Simulation summary

1. Al₅Pt (#140): PET-MAD-S 1.6 (machine-learned potential) bulk modulus 117 GPa